Y2HfN3 in Immm | r2SCAN, from the optical spectrum | plasma energy of the free electrons: 5.30 eV